DFT results

1. trigonal SrYNi<sub>2</sub>P<sub>2</sub> [P-3m1, #164]: r2SCAN distance to the convex hull 12 meV/atom, cohesion energy 4.82 eV/atom, electronic DOS g(E<sub>F</sub>) 0.29 per eV per atom, unenhanced Sommerfeld coefficient γ 4.20 mJ/(mol K²), mass density 5.39 g cm⁻³
2. rhombohedral BaVF<sub>6</sub> (11-20) surface [R-3m, #166], film 7.4 angstroms in thickness: PBEsol+DMFT Sommerfeld parameter γ 165.68 mJ/(mol K²)
3. orthorhombic C<sub>3</sub>N [Cmmm, #65]: r2SCAN+rVV10 distance to the convex hull 18 meV/atom, cohesion energy 6.97 eV/atom, electronic DOS g(E<sub>F</sub>) 0.003 per eV per atom, unenhanced Sommerfeld coefficient γ 0.032 mJ/(mol K²), mass density 1.68 g cm⁻³
4. hexagonal Sr<sub>2</sub>Sn<sub>3</sub>O<sub>8</sub> [P6<sub>3</sub>mc, #186]: r2SCAN heat capacity at 50 K and constant volume 44 J/(mol K), heat capacity at 100 K and constant volume 109 J/(mol K), heat capacity at 200 K and constant volume 205 J/(mol K), heat capacity at 298 K and constant volume 256 J/(mol K), heat capacity at 600 K and constant volume 304 J/(mol K), heat capacity at 1000 K and constant volume 317 J/(mol K)
5. rhombohedral Ag<sub>6</sub>MnF<sub>12</sub> [R-3, #148]: r2SCAN+U heat capacity at 50 K and constant volume 158 J/(mol K), heat capacity at 100 K and constant volume 276 J/(mol K), heat capacity at 200 K and constant volume 386 J/(mol K), heat capacity at 298 K and constant volume 428 J/(mol K), heat capacity at 600 K and constant volume 460 J/(mol K), heat capacity at 1000 K and constant volume 469 J/(mol K)
6. tetragonal V<sub>5</sub>Ga<sub>2</sub>Si [I4/mcm, #140]: r2SCAN distance to the convex hull 67 meV/atom, cohesion energy 4.55 eV/atom, electronic DOS g(E<sub>F</sub>) 0.31 per eV per atom, unenhanced Sommerfeld coefficient γ 5.92 mJ/(mol K²), mass density 6.35 g cm⁻³
7. orthorhombic La<sub>3</sub>ZnAl [Cmcm, #63]: r2SCAN distance to the convex hull 43 meV/atom, cohesion energy 3.66 eV/atom, electronic DOS g(E<sub>F</sub>) 0.68 per eV per atom, unenhanced Sommerfeld coefficient γ 8.00 mJ/(mol K²), mass density 5.76 g cm⁻³
8. Rh3PdGa2 [Pmc21]: r2SCAN distance to the convex hull 10 meV/atom, cohesion energy 4.87 eV/atom, electronic DOS g(E<sub>F</sub>) 0.65 per eV per atom, unenhanced Sommerfeld coefficient γ 9.18 mJ/(mol K²), mass density 11.02 g cm⁻³
9. β-nickel monohydride (NiH), element: H: r2SCAN, harmonic r2SCAN ratio of the top to the bottom of the first phonon gap (1 if gapless) 1.89, r2SCAN-calculated energy of zero-point motion 81.1 meV/atom, DFT (r2SCAN) vibrational entropy at T = 298 K 34.2 J/(mol K), r2SCAN H-projected mean phonon frequency ⟨ω⟩ 689 cm⁻¹, r²SCAN average force constant of hydrogen 29 N/m, single-axis r.m.s. atomic displacement √⟨u²⟩ of H at T = 0 K (r2SCAN meta-GGA) 0.1575 Å
10. orthorhombic Hf<sub>2</sub>SiN<sub>4</sub> [Pnma, #62]: PET-MAD, harmonic, on a structure that the potential relaxed and DFT didn't MLIP ratio of the top to the bottom of the first phonon gap (1 if gapless) 1.03, zero-point energy from a machine-learned potential 81.3 meV/atom, harmonic lattice entropy at 298 K from ML force field phonons 116.9 J/(mol K)
11. monoclinic ZnMnSi<sub>2</sub>O<sub>6</sub> [C2/c, #15]: r2SCAN+U phonon entropy S<sub>ph</sub>(50 K) 10 J/(mol K), phonon entropy S<sub>ph</sub>(100 K) 40 J/(mol K), phonon entropy S<sub>ph</sub>(200 K) 108 J/(mol K), phonon entropy S<sub>ph</sub>(298 K) 167 J/(mol K), phonon entropy S<sub>ph</sub>(600 K) 305 J/(mol K), phonon entropy S<sub>ph</sub>(1000 K) 422 J/(mol K)
12. tetragonal Ba<sub>3</sub>In<sub>2</sub>O<sub>5</sub>Se [P4/mmm, #123]: r2SCAN phonon entropy S<sub>ph</sub>(50 K) 50 J/(mol K), phonon entropy S<sub>ph</sub>(100 K) 133 J/(mol K), phonon entropy S<sub>ph</sub>(200 K) 264 J/(mol K), phonon entropy S<sub>ph</sub>(298 K) 355 J/(mol K), phonon entropy S<sub>ph</sub>(600 K) 535 J/(mol K), phonon entropy S<sub>ph</sub>(1000 K) 671 J/(mol K)
13. In2PbTe [I-42d]: r2SCAN+rVV10, harmonic, at constant volume r2SCAN harmonic phonon heat capacity at 298 K 97.6 J/(mol K)
14. monoclinic La<sub>3</sub>RuIn [P2<sub>1</sub>/m, #11]: r2SCAN distance to the convex hull 50 meV/atom, cohesion energy 4.55 eV/atom, electronic DOS g(E<sub>F</sub>) 0.71 per eV per atom, unenhanced Sommerfeld coefficient γ 8.35 mJ/(mol K²), mass density 6.93 g cm⁻³
15. orthorhombic Sr<sub>3</sub>Pd<sub>2</sub>Zn<sub>9</sub> [Immm, #71]: r2SCAN distance to the convex hull 50 meV/atom, cohesion energy 2.26 eV/atom, electronic DOS g(E<sub>F</sub>) 0.44 per eV per atom, unenhanced Sommerfeld coefficient γ 14.6 mJ/(mol K²), mass density 6.42 g cm⁻³
16. tetragonal Ni<sub>15</sub>CuAl<sub>4</sub> [P4/mmm, #123]: r2SCAN distance to the convex hull 16 meV/atom, cohesion energy 4.73 eV/atom, electronic DOS g(E<sub>F</sub>) 0.61 per eV per atom, unenhanced Sommerfeld coefficient γ 28.8 mJ/(mol K²), mass density 8.00 g cm⁻³